Computed values

formula, space group, method, result
Y6Ni2Pt, "Immm, no. 71", r2SCAN meta-GGA, distance to the convex hull 35 meV/atom; energy of cohesion 4.88 eV/atom; total density of states (TDOS) at E_F 0.73 per eV per atom; Sommerfeld constant without mass enhancement 15.57 mJ/(mol K²); theoretical density 6.52 g/cm³; formation energy E_f calculated with spin–orbit coupling (SOC) -0.469 eV/atom
Y6Ag5, "Immm, no. 71", r2SCAN meta-GGA, distance to the convex hull 70 meV/atom; energy of cohesion 3.78 eV/atom; total density of states (TDOS) at E_F 0.72 per eV per atom; Sommerfeld constant without mass enhancement 18.6 mJ/(mol K²); theoretical density 6.37 g/cm³
Eu2AgSi3, "Fddd, no. 70", r2SCAN meta-GGA, distance to the convex hull 0.0 meV/atom; energy of cohesion 4.13 eV/atom; total density of states (TDOS) at E_F 0.50 per eV per atom; Sommerfeld constant without mass enhancement 7.08 mJ/(mol K²); theoretical density 6.17 g/cm³
Ca5Au2Ge, "I4/mcm, no. 140", r2SCAN meta-GGA, distance to the convex hull 41 meV/atom; energy of cohesion 3.34 eV/atom; total density of states (TDOS) at E_F 0.37 per eV per atom; Sommerfeld constant without mass enhancement 6.96 mJ/(mol K²); theoretical density 4.99 g/cm³; formation energy E_f calculated with spin–orbit coupling (SOC) -0.707 eV/atom
MgTiIrZn, "F-43m, no. 216", r2SCAN meta-GGA, distance to the convex hull 48 meV/atom; energy of cohesion 4.25 eV/atom; total density of states (TDOS) at E_F 0.72 per eV per atom; Sommerfeld constant without mass enhancement 6.80 mJ/(mol K²); theoretical density 9.07 g/cm³; formation energy E_f calculated with spin–orbit coupling (SOC) -0.497 eV/atom
Hf4C2SbAs, "P-6m2, no. 187", r2SCAN meta-GGA, distance to the convex hull 38 meV/atom; energy of cohesion 6.73 eV/atom; total density of states (TDOS) at E_F 0.55 per eV per atom; Sommerfeld constant without mass enhancement 10.40 mJ/(mol K²); theoretical density 11.71 g/cm³; formation energy E_f calculated with spin–orbit coupling (SOC) -0.965 eV/atom
LaYGe3, "Cmcm, no. 63", r2SCAN meta-GGA, distance to the convex hull 43 meV/atom; energy of cohesion 4.76 eV/atom; total density of states (TDOS) at E_F 0.60 per eV per atom; Sommerfeld constant without mass enhancement 7.15 mJ/(mol K²); theoretical density 6.27 g/cm³
Rh3AgZn4, "P4/mmm, no. 123", r2SCAN meta-GGA, distance to the convex hull 26 meV/atom; energy of cohesion 3.51 eV/atom; total density of states (TDOS) at E_F 0.36 per eV per atom; Sommerfeld constant without mass enhancement 6.72 mJ/(mol K²); theoretical density 10.18 g/cm³